{"formula": "B20 manganese monosilicide", "sg": "No. 198", "xc": "HSEsol", "remark": "in its own antiferromagnetic order", "magnetic moment [μB/formula unit]": 0.00}
{"formula": "rhombohedral Li2CoTi3O8", "sg": "No. 166", "xc": "PBE+U", "net moment per formula unit [μB]": 0.00}
{"formula": "tetragonal MgPd2Pt5", "sg": "No. 139", "xc": "r2SCAN", "total spin moment [μB/formula unit]": 0.00}
{"formula": "orthorhombic BaRhSn4", "sg": "No. 63", "xc": "r2SCAN", "total spin moment per formula unit [μB]": 0.00}